Calculated properties

At the DFT (r2SCAN) level, orthorhombic Mg$_3$LaY$_2$Ir$_3$ (Amm2) shows a conventional cell volume (18 atoms) of 379.8 Å³. At the DFT (r2SCAN) level, hexagonal ScCuGe (P6$_3$/mmc) shows a conventional cell volume (6 atoms) of 98.94 Å³. At the DFT (r2SCAN) level, wolframite-type MgWO$_4$ (P2/c) shows a conventional cell volume of 130.8 Å³, a number of formula units Z of 2 and a volume per atom of 10.90 Å³. At the DFT (r2SCAN) level, orthorhombic SrMoO$_3$ (Imma) shows a conventional cell volume (20 atoms) of 251.6 Å³ and a volume per atom of 12.58 Å³. According to DFT (r2SCAN), LaYS3 (Pnma) has a conventional cell volume (Z = 4) of 507.8 Å³ and a volume per atom of 25.39 Å³. At the DFT (LDA) level, triclinic GaPSSe$_3$ (P1) shows a conventional cell volume (6 atoms) of 140.3 Å³. According to DFT (r2SCAN), Rb2K2MgP2 (R-3m) has a conventional cell volume (hexagonal axes) of 816.2 Å³ and a number of formula units Z of 3. At the r2SCAN+rVV10 level, SnMg3O4 (P-4m2) shows a conventional cell volume (8 atoms) of 107.0 Å³ and a volume per atom of 13.37 Å³.